DFT-r2SCAN predicts that NiTi2S4 (No. 12) has a root-mean-square displacement of nickel atoms along a at 298 K of 0.094 Å, a square root of the b-axis mean-square displacement of Ni at 298 K of 0.096 Å, a Ni c-axis RMS displacement at 298 K of 0.097 Å, a root-mean-square displacement of titanium atoms along a at 298 K of 0.079 Å, a square root of the b-axis mean-square displacement of Ti at 298 K of 0.085 Å and a Ti c-axis RMS displacement at 298 K of 0.083 Å.

DFT-r2SCAN predicts that SrSnGeO5 (No. 15) has a root-mean-square displacement of germanium atoms along a at 298 K of 0.064 Å, a square root of the b-axis mean-square displacement of Ge at 298 K of 0.062 Å, a Ge c-axis RMS displacement at 298 K of 0.070 Å, a root-mean-square displacement of oxygen atoms along a at 298 K of 0.091 Å, a square root of the b-axis mean-square displacement of O at 298 K of 0.082 Å and an O c-axis RMS displacement at 298 K of 0.092 Å.

DFT-r2SCAN predicts that CrThS3 (No. 62) has a root-mean-square displacement of chromium atoms along a at 298 K of 0.135 Å, a square root of the b-axis mean-square displacement of Cr at 298 K of 0.089 Å, a Cr c-axis RMS displacement at 298 K of 0.097 Å, a root-mean-square displacement of thorium atoms along a at 298 K of 0.075 Å, a square root of the b-axis mean-square displacement of Th at 298 K of 0.087 Å and a Th c-axis RMS displacement at 298 K of 0.089 Å.

r2SCAN+rVV10 gives dicesium plutonyl tetrachloride (No. 12) a root-mean-square displacement of cesium atoms along a at 298 K of 0.153 Å, a square root of the b-axis mean-square displacement of Cs at 298 K of 0.180 Å, a Cs c-axis RMS displacement at 298 K of 0.162 Å, a root-mean-square displacement of plutonium atoms along a at 298 K of 0.134 Å, a square root of the b-axis mean-square displacement of Pu at 298 K of 0.140 Å and a Pu c-axis RMS displacement at 298 K of 0.139 Å.

r2SCAN+rVV10 gives Cs2MnSnTe4 (No. 70) a root-mean-square displacement of tin atoms along a at 298 K of 0.133 Å, a square root of the b-axis mean-square displacement of Sn at 298 K of 0.158 Å, a Sn c-axis RMS displacement at 298 K of 0.154 Å, a root-mean-square displacement of tellurium atoms along a at 298 K of 0.151 Å, a square root of the b-axis mean-square displacement of Te at 298 K of 0.187 Å and a Te c-axis RMS displacement at 298 K of 0.167 Å.

r2SCAN+U predicts that MgCo3MnO8 (C2) has a root-mean-square displacement of magnesium atoms along a at 298 K of 0.109 Å, a square root of the b-axis mean-square displacement of Mg at 298 K of 0.086 Å, a Mg c-axis RMS displacement at 298 K of 0.086 Å, a root-mean-square displacement of cobalt atoms along a at 298 K of 0.051 Å, a square root of the b-axis mean-square displacement of Co at 298 K of 0.050 Å and a Co c-axis RMS displacement at 298 K of 0.063 Å.

DFT-r2SCAN predicts that Ba3CuPtO6 (No. 15) has a root-mean-square displacement of barium atoms along a at 298 K of 0.082 Å, a square root of the b-axis mean-square displacement of Ba at 298 K of 0.084 Å, a Ba c-axis RMS displacement at 298 K of 0.079 Å, a root-mean-square displacement of copper atoms along a at 298 K of 0.073 Å, a square root of the b-axis mean-square displacement of Cu at 298 K of 0.090 Å and a Cu c-axis RMS displacement at 298 K of 0.072 Å.

DFT-r2SCAN predicts that Cr5SnSe8 (No. 8) has a root-mean-square displacement of selenium atoms along a at 298 K of 0.098 Å, a square root of the b-axis mean-square displacement of Se at 298 K of 0.092 Å and a Se c-axis RMS displacement at 298 K of 0.098 Å.